Formula, Space group, Functional, Remark, Result
ordered Sr0.8Ca0.2H2, "R-3m, #166", r2SCAN shifted to the HSE06 gap, -, calculated optical absorption onset relative to E_g 2.48 eV; optical absorption edge at 10 μm⁻¹ (direct transitions only) 4.27 eV; α_direct at λ = 589 nm 0.00 per μm; photovoltaic efficiency limit of a 0.5 μm film from direct optical transitions 0.0 %
InBr, "Cmcm, #63", r2SCAN+rVV10 shifted to the HSE06 gap, -, calculated optical absorption onset relative to E_g 0.50 eV; optical absorption edge at 10 μm⁻¹ (direct transitions only) 2.64 eV; α_direct at λ = 589 nm 4.5 per μm; photovoltaic efficiency limit of a 0.5 μm film from direct optical transitions 18.2 %
YRbGeS3, "P2_1/m, #11", r2SCAN+rVV10 shifted to the HSE06 gap, -, calculated optical absorption onset relative to E_g 0.13 eV; optical absorption edge at 10 μm⁻¹ (direct transitions only) 2.64 eV; α_direct at λ = 589 nm 4.2 per μm; photovoltaic efficiency limit of a 0.5 μm film from direct optical transitions 22.4 %
BaIn2Te4, I4/m, r2SCAN+rVV10 shifted to the HSE06 gap, -, calculated optical absorption onset relative to E_g 0.84 eV; optical absorption edge at 10 μm⁻¹ (direct transitions only) 2.49 eV; α_direct at λ = 589 nm 0.00 per μm; photovoltaic efficiency limit of a 0.5 μm film from direct optical transitions 8.6 %
Pt4TiZr2Sb4, "I-42m, #121", r2SCAN shifted to the HSE06 gap, -, calculated optical absorption onset relative to E_g 0.88 eV; optical absorption edge at 10 μm⁻¹ (direct transitions only) 2.15 eV; α_direct at λ = 589 nm 6.9 per μm; photovoltaic efficiency limit of a 0.5 μm film from direct optical transitions 11.4 %
CoCuTl2O4, "Fddd, #70", r2SCAN+U+rVV10 shifted to the HSE06 gap, -, calculated optical absorption onset relative to E_g 0.13 eV; optical absorption edge at 10 μm⁻¹ (direct transitions only) 3.20 eV; α_direct at λ = 589 nm 5.9 per μm; photovoltaic efficiency limit of a 0.5 μm film from direct optical transitions 25.0 %
Ag2Cs3O4, "Cmcm, #63", r2SCAN shifted to the HSE06 gap, -, calculated optical absorption onset relative to E_g 0.04 eV; optical absorption edge at 10 μm⁻¹ (direct transitions only) 2.10 eV; photovoltaic efficiency limit of a 0.5 μm film from direct optical transitions 15.5 %
A-phase VO2, "P4/ncc, #130", r2SCAN+U shifted to the HSE06 gap, -, calculated optical absorption onset relative to E_g 0.10 eV; optical absorption edge at 10 μm⁻¹ (direct transitions only) 3.38 eV; α_direct at λ = 589 nm 0.00 per μm; photovoltaic efficiency limit of a 0.5 μm film from direct optical transitions 9.9 %
SnK5As3, "P2_1/c, #14", r2SCAN+rVV10 shifted to the HSE06 gap, -, calculated optical absorption onset relative to E_g 0.12 eV; optical absorption edge at 10 μm⁻¹ (direct transitions only) 2.04 eV; α_direct at λ = 589 nm 14 per μm; photovoltaic efficiency limit of a 0.5 μm film from direct optical transitions 29.9 %
RuRbCs2O4, "C2, #5", r2SCAN shifted to the HSE06 gap, -, calculated optical absorption onset relative to E_g 0.24 eV; optical absorption edge at 10 μm⁻¹ (direct transitions only) 2.59 eV; α_direct at λ = 589 nm 0.00 per μm; photovoltaic efficiency limit of a 0.5 μm film from direct optical transitions 12.9 %
NASICON CuTi2P3O12, -, r2SCAN shifted to the HSE06 gap, -, calculated optical absorption onset relative to E_g 0.05 eV; optical absorption edge at 10 μm⁻¹ (direct transitions only) 2.37 eV; α_direct at λ = 589 nm 0.00 per μm; photovoltaic efficiency limit of a 0.5 μm film from direct optical transitions 17.9 %
C26H34N2O4S4, "P-1, #2", r2SCAN+rVV10 shifted to the HSE06 gap, -, calculated optical absorption onset relative to E_g 0.23 eV; optical absorption edge at 10 μm⁻¹ (direct transitions only) 1.87 eV; α_direct at λ = 589 nm 12 per μm; photovoltaic efficiency limit of a 0.5 μm film from direct optical transitions 21.2 %
VKSe2, "R-3m, #166", r2SCAN shifted to the HSE06 gap, -, calculated optical absorption onset relative to E_g 0.16 eV; optical absorption edge at 10 μm⁻¹ (direct transitions only) 1.79 eV; α_direct at λ = 589 nm 19 per μm; photovoltaic efficiency limit of a 0.5 μm film from direct optical transitions 24.6 %
NpRhAlO6, "P4_2nm, #102", r2SCAN shifted to the HSE06 gap, -, calculated optical absorption onset relative to E_g 0.16 eV; optical absorption edge at 10 μm⁻¹ (direct transitions only) 3.02 eV; α_direct at λ = 589 nm 0.00 per μm; photovoltaic efficiency limit of a 0.5 μm film from direct optical transitions 12.1 %
NpNiBa2S5, "Cmc2_1, #36", r2SCAN+rVV10 shifted to the HSE06 gap, -, calculated optical absorption onset relative to E_g 0.07 eV; optical absorption edge at 10 μm⁻¹ (direct transitions only) 2.53 eV; α_direct at λ = 589 nm 1.8 per μm; photovoltaic efficiency limit of a 0.5 μm film from direct optical transitions 19.2 %
UAgKSe3, "Cmcm, #63", r2SCAN+rVV10 shifted to the HSE06 gap, -, calculated optical absorption onset relative to E_g 0.36 eV; optical absorption edge at 10 μm⁻¹ (direct transitions only) 2.55 eV; α_direct at λ = 589 nm 0.12 per μm; photovoltaic efficiency limit of a 0.5 μm film from direct optical transitions 14.9 %
NaTlPtO4, Imma, r2SCAN shifted to the HSE06 gap, -, calculated optical absorption onset relative to E_g 0.82 eV; optical absorption edge at 10 μm⁻¹ (direct transitions only) 3.44 eV; α_direct at λ = 589 nm 0.00 per μm; photovoltaic efficiency limit of a 0.5 μm film from direct optical transitions 4.6 %
AgKIBr6, "P1, #1", r2SCAN+rVV10 shifted to the HSE06 gap, -, calculated optical absorption onset relative to E_g 0.03 eV; optical absorption edge at 10 μm⁻¹ (direct transitions only) 1.06 eV; photovoltaic efficiency limit of a 0.5 μm film from direct optical transitions 30.6 %
Zn2Cd2KAs2P, "R-3m, #166", r2SCAN shifted to the HSE06 gap, -, calculated optical absorption onset relative to E_g 0.06 eV; optical absorption edge at 10 μm⁻¹ (direct transitions only) 2.05 eV; α_direct at λ = 589 nm 13 per μm; photovoltaic efficiency limit of a 0.5 μm film from direct optical transitions 27.4 %
OsHgLa2O8, "C2/m, #12", r2SCAN shifted to the HSE06 gap, -, calculated optical absorption onset relative to E_g 0.30 eV; optical absorption edge at 10 μm⁻¹ (direct transitions only) 2.45 eV; α_direct at λ = 589 nm 0.015 per μm; photovoltaic efficiency limit of a 0.5 μm film from direct optical transitions 15.8 %
Cs2RbTiBr6, Pmmn, r2SCAN+U+rVV10 shifted to the HSE06 gap, -, calculated optical absorption onset relative to E_g 0.31 eV; optical absorption edge at 10 μm⁻¹ (direct transitions only) 4.25 eV; α_direct at λ = 589 nm 0.00 per μm; photovoltaic efficiency limit of a 0.5 μm film from direct optical transitions 1.2 %
Ce2CaRb2Se6, "C2/m, #12", r2SCAN+rVV10 shifted to the HSE06 gap, -, calculated optical absorption onset relative to E_g 0.13 eV; optical absorption edge at 10 μm⁻¹ (direct transitions only) 2.29 eV; α_direct at λ = 589 nm 0.075 per μm; photovoltaic efficiency limit of a 0.5 μm film from direct optical transitions 17.9 %
PmNdTl2Se4, "P2/m, #10", r2SCAN+rVV10 shifted to the HSE06 gap, 4f levels left out, calculated optical absorption onset relative to E_g 1.02 eV; optical absorption edge at 10 μm⁻¹ (direct transitions only) 3.42 eV; α_direct at λ = 589 nm 0.00 per μm; photovoltaic efficiency limit of a 0.5 μm film from direct optical transitions 5.4 %
Ga2MgI8, "C2/m, #12", r2SCAN shifted to the HSE06 gap+SOC, -, calculated optical absorption onset relative to E_g 0.22 eV; optical absorption edge at 10 μm⁻¹ (direct transitions only) 3.70 eV; α_direct at λ = 589 nm 0.00 per μm; photovoltaic efficiency limit of a 0.5 μm film from direct optical transitions 7.5 %
Y12Ge5S28, "P1, #1", r2SCAN shifted to the HSE06 gap, -, calculated optical absorption onset relative to E_g 0.18 eV; optical absorption edge at 10 μm⁻¹ (direct transitions only) 3.71 eV; α_direct at λ = 589 nm 0.75 per μm; photovoltaic efficiency limit of a 0.5 μm film from direct optical transitions 17.2 %
Ir2SrP2, "P3_221, #154", r2SCAN shifted to the HSE06 gap, -, calculated optical absorption onset relative to E_g 0.00 eV; optical absorption edge at 10 μm⁻¹ (direct transitions only) 0.78 eV; α_direct at λ = 589 nm 57 per μm; photovoltaic efficiency limit of a 0.5 μm film from direct optical transitions 19.7 %
PdPrKO3, "C2/m, #12", r2SCAN shifted to the HSE06 gap, 4f levels left out, calculated optical absorption onset relative to E_g 1.01 eV; optical absorption edge at 10 μm⁻¹ (direct transitions only) 3.45 eV; α_direct at λ = 589 nm 0.00 per μm; photovoltaic efficiency limit of a 0.5 μm film from direct optical transitions 3.9 %
BaWN3, P21/c, r2SCAN shifted to the HSE06 gap, -, calculated optical absorption onset relative to E_g 0.07 eV; optical absorption edge at 10 μm⁻¹ (direct transitions only) 2.38 eV; α_direct at λ = 589 nm 0.00 per μm; photovoltaic efficiency limit of a 0.5 μm film from direct optical transitions 14.9 %
FrIBr2, "R-3m, #166", r2SCAN+rVV10 shifted to the HSE06 gap, -, calculated optical absorption onset relative to E_g 0.37 eV; optical absorption edge at 10 μm⁻¹ (direct transitions only) 4.28 eV; α_direct at λ = 589 nm 0.00 per μm; photovoltaic efficiency limit of a 0.5 μm film from direct optical transitions 2.6 %
Sr2ScTaS6, P21/c, r2SCAN shifted to the HSE06 gap, -, calculated optical absorption onset relative to E_g 0.05 eV; optical absorption edge at 10 μm⁻¹ (direct transitions only) 2.04 eV; α_direct at λ = 589 nm 16 per μm; photovoltaic efficiency limit of a 0.5 μm film from direct optical transitions 26.5 %
21H-SiC, P3m1, r2SCAN shifted to the HSE06 gap, -, calculated optical absorption onset relative to E_g 1.93 eV; optical absorption edge at 10 μm⁻¹ (direct transitions only) 5.66 eV; α_direct at λ = 589 nm 0.00 per μm; photovoltaic efficiency limit of a 0.5 μm film from direct optical transitions 0.0 %
YAuSe2, Ima2, r2SCAN shifted to the HSE06 gap, -, calculated optical absorption onset relative to E_g 0.18 eV; optical absorption edge at 10 μm⁻¹ (direct transitions only) 1.88 eV; α_direct at λ = 589 nm 22 per μm; photovoltaic efficiency limit of a 0.5 μm film from direct optical transitions 25.4 %